- α-CsPbI3 (Pm-3m): PBEsol conventional cell volume (Z = 1) 245.6 Å³
- orthorhombic Ag₃Zn₃Au₂La₄ (Fmm2): r2SCAN volume of the unit cell 1145 Å³, number of atoms in the cell 48
- tetragonal ordered TiCo₂Ga₀.₅Al₀.₅ (P4/mmm): PBEsol unit cell volume 95.55 Å³, number of atoms in the cell 8
- anatase TiO₂: PBEsol volume of the unit cell (12 atoms) 136.2 Å³
- hexagonal NiIr₃ (P6̄m2): LDA volume of the unit cell (4 atoms) 52.20 Å³
- trigonal CdAgLaAs₂ (P3m1): PET-OMat-S (machine-learned potential) cell volume V (Z = 1) 123.6 Å³, volume per atom 24.71 Å³
- tetragonal NiMg₂H₄ (I4̄2m): r2SCAN+rVV10 conventional cell volume (Z = 2) 136.4 Å³
- monoclinic Ge₃Si₆C (Cm): PBEsol conventional cell volume (Z = 2) 373.6 Å³, volume per atom 18.68 Å³
- monoclinic InTlCs₂Br₄ (P2/m): LDA volume of the conventional unit cell (Z = 1) 302.3 Å³
- trigonal PdCsO₆Cl (P312): LDA volume of the unit cell 131.4 Å³, number of formula units Z 1, volume per atom 14.60 Å³
- ScIn2N3 (Immm): HSE06 cell volume 145.4 Å³, number of atoms in the cell 12
- tetragonal ordered IrGa₀.₅Al₀.₅ (P4/mmm): r2SCAN unit-cell volume (4 atoms) 54.59 Å³
- trigonal HgCd₅Te₆ (P3m1): PBE unit cell volume (Z = 1) 437.6 Å³
- triclinic Pb₇S₂Se₂Te₃ (P1̄): PBEsol (remark: doubtful: it relaxed to a cell whose proportions differ from the given one's by over 8%) volume of the unit cell 415.2 Å³, number of formula units Z 1, volume per atom 29.66 Å³
- β-SnSe (Cmcm): rev-vdW-DF2 unit cell volume 214.4 Å³, number of formula units Z 4
- tetragonal PbMoTi₂ (P4₂/mmc): r2SCAN unit cell volume 143.2 Å³, number of atoms in the cell 8, volume per atom 17.90 Å³
- orthorhombic ZrSiS₄ (Cmmm): PW91 volume of the unit cell 243.1 Å³, number of atoms in the cell 12
- cubic AlN (F4̄3m): LDA cell volume V 81.71 Å³, number of formula units Z 4
- hexagonal Pd₆Ge₂Bi (P6̄2c): r2SCAN+rVV10 cell volume V (Z = 2) 289.4 Å³
- tetragonal ordered GaP₀.₂As₀.₈ (I4̄m2): r2SCAN+D4+SOC volume of the conventional unit cell 439.0 Å³, number of atoms in the cell 20
- trigonal WO₃ (P31m): r2SCAN volume of the unit cell 181.7 Å³, number of atoms in the cell 12
- orthorhombic WS₄ (Pmmm): r2SCAN+rVV10 unit cell volume 304.9 Å³, number of formula units Z 2
- orthorhombic TaSiC₂ (Pmm2): LDA unit cell volume (4 atoms) 44.81 Å³, volume per atom 11.20 Å³
- stishovite (SiO2) (P42/mnm): PBEsol unit cell volume (Z = 2) 47.19 Å³, volume per atom 7.864 Å³